Computed values

r²SCAN gives LaY3Sc4O12 [No. 6] an upper limit of the energy barrier to polarisation reversal of 182 meV per atom, an upper bound on the polar well depth of 182 meV per atom, an intrinsic coercive field Ec (upper bound) of 813 MV/cm and an E_nonpolar − E_polar of 182 meV per atom.
r2SCAN+U gives ZnCr2GeO6 [R3] an upper limit of the energy barrier to polarisation reversal of 155 meV per atom, an upper bound on the polar well depth of 116 meV per atom, an intrinsic coercive field Ec (upper bound) of 43.2 MV/cm and an E_nonpolar − E_polar of 155 meV per atom.